First-principles data

We ran HSE06 + spin-orbit coupling on holes in K₂CdPb in Cmcm and found that its largest ratio of power factor to scattering time at 300 K is 21 ×10¹⁰ W/(m K² s), its largest ratio of power factor to scattering time at 600 K is 39 ×10¹⁰ W/(m K² s) and its largest ratio of power factor to scattering time at 900 K is 49 ×10¹⁰ W/(m K² s).